* tetragonal Nb₃W₄Mo [P4/mmm]: r2SCAN elastic stiffness C11 433 GPa, elastic stiffness C12 173 GPa, elastic stiffness C13 168 GPa, elastic stiffness C33 432 GPa, elastic stiffness C44 83.0 GPa, elastic stiffness C66 81.4 GPa
* orthorhombic Cr₂SeS₂ [Immm]: r2SCAN elastic stiffness C11 163 GPa, elastic stiffness C12 31.0 GPa, elastic stiffness C13 58.3 GPa, elastic stiffness C22 205 GPa, elastic stiffness C23 33.6 GPa, elastic stiffness C33 120 GPa
* orthorhombic barium metaniobate (BaNb₂O₆) [Pbam]: r2SCAN elastic stiffness C44 59.6 GPa, elastic stiffness C55 87.5 GPa, elastic stiffness C66 54.2 GPa
* tetragonal RhCuAg [P4/nmm]: r2SCAN elastic stiffness C11 261 GPa, elastic stiffness C12 101 GPa, elastic stiffness C13 133 GPa, elastic stiffness C33 183 GPa, elastic stiffness C44 71.6 GPa, elastic stiffness C66 62.6 GPa
* tetragonal La₅YMg₄ [P4/mmm]: r2SCAN elastic stiffness C11 49.0 GPa, elastic stiffness C12 24.7 GPa, elastic stiffness C13 28.3 GPa, elastic stiffness C33 41.1 GPa, elastic stiffness C44 33.5 GPa, elastic stiffness C66 32.8 GPa
* monoclinic CoPt₃Te₈ [C2/m]: r²SCAN+rVV10 elastic stiffness C11 46.1 GPa, elastic stiffness C12 27.1 GPa, elastic stiffness C13 28.1 GPa, elastic stiffness C22 165 GPa, elastic stiffness C23 51.5 GPa, elastic stiffness C33 167 GPa
* rhombohedral GaAlO₂ [R3̄m]: r2SCAN elastic stiffness C11 359 GPa, elastic stiffness C12 83.3 GPa, elastic stiffness C13 51.7 GPa, elastic stiffness C33 514 GPa, elastic stiffness C44 102 GPa, elastic stiffness C14 3.5 GPa
* hexagonal aluminum phosphite (Al₂(HPO₃)₃) [P6₃/m]: r2SCAN elastic stiffness C11 47.0 GPa, elastic stiffness C12 21.0 GPa, elastic stiffness C13 14.0 GPa, elastic stiffness C33 211 GPa, elastic stiffness C44 35.8 GPa
* orthorhombic La₃SbSe₂ [Immm]: r²SCAN+rVV10 elastic stiffness C44 20.2 GPa, elastic stiffness C55 75.6 GPa, elastic stiffness C66 21.4 GPa
* triclinic C₁₁H₁₀ClNO₂S [P1̄]: r²SCAN+rVV10 elastic stiffness C11 15.6 GPa, elastic stiffness C12 6.2 GPa, elastic stiffness C13 7.9 GPa, elastic stiffness C22 24.9 GPa, elastic stiffness C23 8.2 GPa, elastic stiffness C33 28.0 GPa
* C10H8I2N2O2Pb [C2/c]: r²SCAN+rVV10 elastic stiffness C11 27.1 GPa, elastic stiffness C12 7.0 GPa, elastic stiffness C13 12.5 GPa, elastic stiffness C22 19.0 GPa, elastic stiffness C23 7.6 GPa, elastic stiffness C33 25.0 GPa
* monoclinic Sr₄Pt₂Zn₃ [C2/m]: r2SCAN elastic stiffness C44 13.2 GPa, elastic stiffness C55 20.5 GPa, elastic stiffness C66 21.8 GPa, elastic stiffness C15 -1.7 GPa, elastic stiffness C25 -3.2 GPa, elastic stiffness C35 8.2 GPa
* TlCr5Se8 [C2/m]: r2SCAN elastic stiffness C44 30.5 GPa, elastic stiffness C55 26.3 GPa, elastic stiffness C66 32.4 GPa, elastic stiffness C15 6.2 GPa, elastic stiffness C25 5.7 GPa, elastic stiffness C35 11.7 GPa
* hexagonal Y₃GaN₂ [P6₃/mmc]: r2SCAN elastic stiffness C11 217 GPa, elastic stiffness C12 67.1 GPa, elastic stiffness C13 60.7 GPa, elastic stiffness C33 207 GPa, elastic stiffness C44 73.3 GPa
* Sc3AsTe [P21/m]: r2SCAN elastic stiffness C11 120 GPa, elastic stiffness C12 61.2 GPa, elastic stiffness C13 50.3 GPa, elastic stiffness C22 129 GPa, elastic stiffness C23 45.7 GPa, elastic stiffness C33 112 GPa
* orthorhombic La₄IrTe₃ [Cmmm]: r²SCAN+rVV10 elastic stiffness C11 88.1 GPa, elastic stiffness C13 55.8 GPa, elastic stiffness C33 100 GPa, elastic stiffness C44 20.2 GPa
* orthorhombic C₁₀H₈Cl₂MnN₂ [Pban]: r²SCAN+rVV10 elastic stiffness C11 159 GPa, elastic stiffness C12 7.6 GPa, elastic stiffness C13 12.1 GPa, elastic stiffness C22 36.0 GPa, elastic stiffness C23 9.7 GPa, elastic stiffness C33 34.1 GPa
* monoclinic Ba₆O₅F [C2/m]: r2SCAN elastic stiffness C11 115 GPa, elastic stiffness C12 46.7 GPa, elastic stiffness C13 50.9 GPa, elastic stiffness C22 115 GPa, elastic stiffness C23 50.8 GPa, elastic stiffness C33 112 GPa
* NiIr5 [Pmmn]: r2SCAN elastic stiffness C44 140 GPa, elastic stiffness C55 215 GPa, elastic stiffness C66 239 GPa
* triclinic C₂₂H₂₄CuN₄O₄ [P1̄]: r²SCAN+rVV10 elastic stiffness C11 24.6 GPa, elastic stiffness C12 14.2 GPa, elastic stiffness C13 9.4 GPa, elastic stiffness C22 20.3 GPa, elastic stiffness C23 9.7 GPa, elastic stiffness C33 20.0 GPa
* MgScAlO4 [Imma]: r2SCAN elastic stiffness C44 126 GPa, elastic stiffness C55 118 GPa, elastic stiffness C66 90.4 GPa
* monoclinic SrMg₁₁Pd [C2/m]: r2SCAN elastic stiffness C11 66.5 GPa, elastic stiffness C12 28.1 GPa, elastic stiffness C13 25.2 GPa, elastic stiffness C22 64.3 GPa, elastic stiffness C23 33.6 GPa, elastic stiffness C33 62.1 GPa
* monoclinic Y₅TiP₆ [C2/m]: r2SCAN elastic stiffness C44 81.5 GPa, elastic stiffness C55 80.9 GPa, elastic stiffness C66 66.5 GPa, elastic stiffness C15 -20.2 GPa, elastic stiffness C25 19.8 GPa, elastic stiffness C35 -0.4 GPa
* monoclinic Ba₃RuO₆ [P2₁/c]: r2SCAN elastic stiffness C11 139 GPa, elastic stiffness C12 104 GPa, elastic stiffness C13 67.5 GPa, elastic stiffness C22 126 GPa, elastic stiffness C23 52.0 GPa, elastic stiffness C33 165 GPa
* cubic Sr₃Rh₄Bi₄ [I4̄3m]: r²SCAN+rVV10 elastic stiffness C11 104 GPa, elastic stiffness C12 68.6 GPa, elastic stiffness C44 26.8 GPa
* hexagonal FePt₃O₈ [P6₃mc]: r2SCAN elastic stiffness C11 284 GPa, elastic stiffness C12 117 GPa, elastic stiffness C13 78.6 GPa, elastic stiffness C33 129 GPa, elastic stiffness C44 52.4 GPa
* NaCl-type cerium monoxide: r²SCAN+U elastic stiffness C11 274 GPa, elastic stiffness C12 60.5 GPa, elastic stiffness C44 52.7 GPa
* tetragonal Pt₄AuZn [P4/mmm]: r2SCAN elastic stiffness C11 359 GPa, elastic stiffness C12 136 GPa, elastic stiffness C13 189 GPa, elastic stiffness C33 270 GPa, elastic stiffness C44 59.4 GPa, elastic stiffness C66 38.0 GPa
* rhombohedral Sc₃NbAl₈ [R3m]: r2SCAN elastic stiffness C11 229 GPa, elastic stiffness C12 45.1 GPa, elastic stiffness C13 50.0 GPa, elastic stiffness C33 221 GPa, elastic stiffness C44 96.2 GPa, elastic stiffness C14 5.1 GPa
* tetragonal MgPtGa₃ [I4mm]: r2SCAN elastic stiffness C11 106 GPa, elastic stiffness C12 84.1 GPa, elastic stiffness C13 56.3 GPa, elastic stiffness C33 203 GPa, elastic stiffness C44 25.2 GPa, elastic stiffness C66 34.7 GPa
* GdPtSb [F-43m]: r²SCAN and HSE06 elastic stiffness C11 173 GPa, elastic stiffness C12 70.5 GPa, elastic stiffness C44 46.8 GPa
* BiMg2GaO6 [R3]: r2SCAN elastic stiffness C15 -13.7 GPa